When a (0001) slab of WRu3 [P63/mmc] is calculated with r2SCAN+rVV10, the γ_surf is 3.0 J m⁻².

When Ba2Rh2Cu [Immm] is calculated with r2SCAN (remark: metallic, and in good metals electrons carry most of the heat), the ratio of bulk modulus to shear modulus is 3.49, the longitudinal sound velocity is 3.07 km s⁻¹, the v_t is 1.40 km s⁻¹, the Debye-averaged speed of sound is 1.58 km s⁻¹, the characteristic Debye temperature Θ is 163 K and the minimum phonon thermal conductivity is 0.39 W/(m K).

We ran r2SCAN on Sr3Ni2In3 [C2/m] and found that its color coordinate L* is 78, its CIELAB red-green coordinate a* is 0.00, its b* value is 3 and its CIELAB chroma C* is 3.

We ran r2SCAN on HfZrMoNi [F-43m] and found that its hafnium 5d density of states at the Fermi energy per eV per hafnium atom is 0.34, its zirconium 4d density of states at the Fermi energy per eV per zirconium atom is 0.35, its molybdenum 4d density of states at the Fermi energy per eV per molybdenum atom is 0.39 and its nickel 3d density of states at the Fermi energy per eV per nickel atom is 0.60.

We ran r2SCAN on ordered Rb0.5Na0.5AgSe [P-3m1] and found that its ΔE_f is -0.8 eV/atom.

We ran r2SCAN on SnV3S6 [P63/mcm] (remark: With all its spins parallel, the crystal lies 27 meV per spin above this order in r2SCAN, which is far less than in the model. So its spins don't follow the model, and none of these values can be relied on) and found that its Curie–Weiss temperature is -724 K.

We ran r2SCAN on Tl2CrO4 [C2/m] and found that its hole mass along an axis tilted 11° from [101] is 1.1 m_e, its b-axis hole mass m_h,b is 2.0 m_e and its hole mass along an axis tilted 2° from [10−1] is 3.0 m_e.

We ran r2SCAN+rVV10 on C8H6Br2Cl2CuN4 [P21/c] and found that its effective mass of electrons along the crystallographic b axis is 3.3 m_e, its electron effective mass along a direction 22° from [100] is 25 m_e and its electron effective mass m_e* at 16° to [101] is 38 m_e.

When C2H7BaO8P [P21/c] is calculated with r2SCAN+rVV10, the E_above_hull is 95 meV/atom, the cohesive energy is 4.67 eV/atom and the density is 2.81 g/cc.

When Ag2SiTe3 [Imm2] is calculated with r2SCAN+rVV10, the E_form of the lowest-energy stoichiometric antisite pair is 1.06 eV.

We ran r2SCAN on Sr2AgIn3 [Cm] and found that its rigidity modulus is 24 GPa and its elastic modulus is 61 GPa.

When ordered YSe0.75S0.25 [Cmmm] is calculated with r2SCAN, the C44 is 20.0 GPa, the C55 is 88.0 GPa and the C66 is 25.3 GPa.

We ran HSE06 on migration of the antimony interstitial in ordered zinc-blende Si0.5Ge0.5 [F-43m] (q = +1) (remark: In r2SCAN a form with the displaced host atom further from the guest, or the host further rearranged, lies up to 0.2 eV below the lowest compact form; In r2SCAN the search met a form with two or more host atoms on other elements' sites, 1.3 eV under the path's top) and found that its migration barrier for 3D percolation is 1.07 eV.

When Ti4SnC3 [P63/mmc] is calculated with r2SCAN, the interband contribution to ε_2 at 0.5 eV is 28, the interband contribution to ε_2 at 0.75 eV is 37, the interband contribution to ε_2 at 1 eV is 33, the interband contribution to ε_2 at 1.25 eV is 27, the interband contribution to ε_2 at 1.5 eV is 22 and the interband contribution to ε_2 at 2 eV is 24.

When TiNb3C4 [Pmm2] is calculated with PBEsol, the density of electronic states g(E) within roughly 0.2 eV on either side of the Fermi level is 0.454 states/eV per atom.

We ran PET-OMAD-S (machine-learned potential) on TiNbVBi [I4/mmm] (-0.5% biaxial strain in the (100) plane) and found that its average volume per atom is 18 Å^3/atom.